DFT results

monoclinic Ca2TiVO6 [P2_1/c] | r2SCAN+U | total magnetic moment per formula unit: 1.0 μB
monoclinic Co2P2O7 [P2_1/c] | r2SCAN+U | magnetic moment: 0.00 μB/formula unit
Zr2TaMn3 [P4/mmm] | r2SCAN meta-GGA (remark: another spin order may be lower) | total magnetic moment per formula unit: 5.36 μB
orthorhombic Mn3TaO8 [Cmmm] | HSE06 hybrid DFT | net magnetisation: 0.00 μB per formula unit
monoclinic BaSeO3 [P2_1/m] | r2SCAN+rVV10 | total spin moment per formula unit: 0.00 μB
rhombohedral ZnCo3Fe8O16 [R3m] | r2SCAN+U | net moment m per formula unit: 31.00 μB
Mn2SbPSe6 [R3] | r2SCAN+rVV10 (remark: another spin order may be lower) | net moment m per formula unit: 8.00 μB
Co3Ag2Al [C2/m] | BEEF-vdW (remark: another spin order may be lower) | magnetic moment: 4.86 μB/formula unit
Ca2Co2RuGe5 [Ibam] | r2SCAN meta-GGA | net magnetic moment: 0.00 μB/formula unit
monoclinic Ag2ScAlSi4O12 [C2] | HSE06 hybrid DFT | net magnetic moment: 0.00 μB per formula unit
Zr2VS2Se4 [P3m1] | r2SCAN meta-GGA (remark: another spin order may be lower) | total magnetic moment: 1.06 μB per formula unit
B2 TmCd | DFT-LDA (remark: other calculations of this phase find no net moment) | magnetic moment: 1.38 μB per formula unit
triclinic MgCd3Si4P8 [P1] | HSEsol | magnetic moment per formula unit: 0.00 μB
orthorhombic Ti2TcB2 [Cmmm] | r2SCAN meta-GGA | net moment m per formula unit: 0.00 μB
cubic Ca2PdAg [Fm-3m] | DFT (PBE) | magnetic moment: 0.00 μB per formula unit
tetragonal YMnIr2Al [I-4m2] | r2SCAN+rVV10 (remark: not the ground state) | net magnetisation: 3.92 μB per formula unit
tetragonal Zr2Ir [I4/mcm] | DFT (PBEsol) | magnetic moment per formula unit: 0.00 μB
AgCuPtO4 [C2/m] | r2SCAN meta-GGA | magnetic moment per formula unit: 0.00 μB
NaBa2Cu3S5 [C2/m] | r2SCAN meta-GGA | magnetic moment: 0.00 μB per formula unit
orthorhombic FeIr2Rh [Pmm2] | optB88-vdW (remark: not the ground state) | total magnetic moment: 2.39 μB/formula unit
monoclinic CuSeO3 [P2_1/c] | r2SCAN meta-GGA | net magnetisation: 0.00 μB per formula unit
NbAg2 [P6/mmm] | r2SCAN meta-GGA | net magnetisation: 0.00 μB per formula unit
inverse perovskite Sc3InC | r2SCAN+rVV10 | net magnetic moment: 0.00 μB/formula unit
Rb2Pt(CN)4 [Imma] | HSE06 hybrid DFT | magnetic moment: 0.00 μB/formula unit
monoclinic Ca3Mg2Sb2Te2 [C2/c] | r2SCAN meta-GGA | net magnetic moment: 0.00 μB/formula unit
hexagonal Gd2O3 [P-3m1] | DSH (remark: other calculations of this phase find no net moment) | total magnetic moment per formula unit: 14.0 μB
YNb4S8 [P63/mmc] | r2SCAN meta-GGA | net magnetic moment: 0.48 μB per formula unit
orthorhombic VZr2TiN4 [Cmmm] | DFT (PBEsol) (remark: another spin order may be lower) | net magnetic moment: 0.87 μB per formula unit
Cu16Cd7CrSn8Te16S16 [Fmm2] | r2SCAN+rVV10 (remark: the magnetic order is undecided) | net moment: 3.99 μB/formula unit
Ti3V2WRh3Ga3 [Imm2] | HSE06 hybrid DFT (remark: another spin order may be lower) | total magnetic moment: 7.92 μB/formula unit
hexagonal Ti3Al3C5 [P6_3/mmc] | r2SCAN meta-GGA | magnetic moment: 0.00 μB/formula unit
Y6IrO12 [R-3] | r2SCANh (remark: other calculations of this phase find no net moment) | net moment per formula unit: 3.00 μB